Computed values

Calculations on CaPd₂Al (Pmmn, no. 59) with DFT (r2SCAN) yield a Pd 4d electron count per atom (filled states) of 9.5, a centroid of the occupied Pd 4d PDOS (EF = 0) of -3.26 eV, an Al 3p electron count per atom (filled states) of 2.3 and a centroid of the occupied Al 3p PDOS (EF = 0) of -2.84 eV.